Calculated properties

Hf5Ni2Pt (Ibam) / r2SCAN / unit cell volume (Z = 4) 581.4 Å³
AgTiF6 (P-1) / r2SCAN / unit cell volume (Z = 1) 110.9 Å³
rock-salt indium nitride / r2SCAN+SOC / unit cell volume 101.4 Å³ / number of formula units Z 4
Fe3Si4O12 (P1) / r2SCAN+U+rVV10 / unit cell volume (19 atoms) 226.1 Å³ / volume per atom 11.90 Å³
Fe2SiSe4 (P-42m) / r2SCAN / unit cell volume (Z = 1) 164.0 Å³
Ba3MgO4 (P6_3/mmc) / PET-OMat-S (machine-learned potential) / unit cell volume 312.1 Å³ / number of atoms in the cell 16
CaBiO2Br (P2_1/m) / r2SCAN+rVV10 / unit cell volume (10 atoms) 206.5 Å³
PrPt2 (Fd-3m) / r2SCAN+rVV10 / unit cell volume 466.6 Å³ / number of formula units Z 8
BaFe2HfO6 (P4/mmm) / PET-OMat-S (machine-learned potential) / unit cell volume 120.0 Å³ / number of formula units Z 1 / volume per atom 12.00 Å³
Li2BaBe4O6 (P4/ncc) / r2SCAN / unit cell volume 468.0 Å³ / number of formula units Z 4
La3PbC (Pm-3m) / r2SCAN / unit cell volume 143.8 Å³ / number of formula units Z 1 / volume per atom 28.77 Å³
cubic silicon diphosphide / PET-OMAD-S (machine-learned potential) / unit cell volume (Z = 4) 183.6 Å³
Ta3VB8 (P6/mmm) / r2SCAN / unit cell volume 106.4 Å³ / number of formula units Z 1
HgZr(AsO4)2 (C2/m) / r2SCAN / unit cell volume (Z = 2) 380.4 Å³
TaTi2Ni2Si3 (Pm) / PBEsol / unit cell volume (8 atoms) 109.8 Å³
LiSnF3 (R3m) / rev-vdW-DF2 / unit cell volume (hexagonal axes) 201.9 Å³ / number of formula units Z 3 / volume per atom 13.46 Å³
NiCu6Au5 (Cmmm) / r2SCAN / unit cell volume 334.6 Å³ / number of atoms in the cell 24
NbSi4C5 (R3m) / r2SCAN / unit cell volume (hexagonal axes, 30 atoms) 334.1 Å³
KTlSn2O3 (Cm) / r2SCAN / unit cell volume (14 atoms) 306.6 Å³
chromium arsenide (CrAs) (P6_3/mmc) / r2SCAN / unit cell volume (Z = 2) 66.84 Å³
InMo2N3 (R3m) / r2SCAN / unit cell volume (hexagonal axes, Z = 3) 214.9 Å³ / volume per atom 11.94 Å³
Cd3Mg3TeS3Se2 (Cm) / r2SCAN / unit cell volume 642.7 Å³ / number of formula units Z 2
LiNiAl2 (Fm-3m) / r2SCAN / unit cell volume (16 atoms) 198.9 Å³
M-carbon (C) (C2/m) / CHGNet 0.3.0 (machine-learned potential) / unit cell volume 95.33 Å³ / number of atoms in the cell 16 / volume per atom 5.958 Å³
Sc4Zr5S9 (P-6m2) / r2SCAN+rVV10 / unit cell volume (Z = 1) 319.1 Å³ / volume per atom 17.73 Å³
Cs2NaAsBr5Cl (I4mm) / r2SCAN-L / unit cell volume 659.0 Å³ / number of formula units Z 2
WS2 (P63/mmc) / PET-MAD-S 1.6+D3(BJ) (machine-learned potential) / unit cell volume (6 atoms) 107.8 Å³
carbonyl sulfide (COS) (R3m) / PET-OMat-S+D3(BJ) (machine-learned potential) / unit cell volume (hexagonal axes) 191.1 Å³ / number of formula units Z 3
Fe4TeSeO12 (Cmmm) / PBEsol / unit cell volume 342.4 Å³ / number of formula units Z 2
HfNi2P2 (P-3m1) / LDA / unit cell volume 67.69 Å³ / number of atoms in the cell 5
IrCu (P4mm) / r2SCAN+SOC / unit cell volume 78.12 Å³ / number of atoms in the cell 6
AuAg2Sn (P-6m2) / PBEsol / unit cell volume (Z = 1) 75.09 Å³ / volume per atom 18.77 Å³